| Compound | Symmetry | Method | Result |
|---|---|---|---|
| rhombohedral ScSbSe2Te | R3m | rev-vdW-DF2 | volume of the conventional unit cell (hexagonal axes) 413.4 Å³; number of atoms in the cell 15; volume per atom 27.56 Å³ |
| inverse spinel magnesium orthostannate | Imma | DFT-r2SCAN | volume of the conventional unit cell (Z = 4) 323.1 Å³ |